Simulation summary

Fe2Pd5 (space group #71) by DFT-PBEsol -> volume of the conventional unit cell 194.2 Å³, number of atoms in the cell 14
zinc-blende BeSe (space group F-43m) by GFN1-xTB (tight binding) -> conventional cell volume 136.1 Å³, number of atoms in the cell 8, volume per atom 17.01 Å³
Pd2AgSn (space group #123) by MACE-MPA-0 (machine-learned potential) -> volume of the unit cell 69.20 Å³, number of formula units Z 1
ErNiSi3 (space group #65) by DFT (r2SCAN) -> unit cell volume 318.4 Å³, number of formula units Z 4
KI (space group Fm-3m) by hybrid DFT (HSE06) -> conventional cell volume (8 atoms) 365.1 Å³, volume per atom 45.64 Å³
Bi2Ga2AlN5 (space group I-4m2) by DFT (r2SCAN) -> unit cell volume (20 atoms) 287.9 Å³
Zn5S2Te3 (space group #44) by PET-MAD-S 1.6 (machine-learned potential) -> volume of the unit cell 493.0 Å³, number of formula units Z 2
ScGaAlN3 (space group P3m1) by PET-MAD-S 1.6 (machine-learned potential) -> volume of the conventional unit cell 57.75 Å³, number of formula units Z 1, volume per atom 9.625 Å³